AcBi3S6 (space group P21/m); r²SCAN+rVV10; shortest Bi–S distance 2.67 Å; shortest Ac–S distance 3.02 Å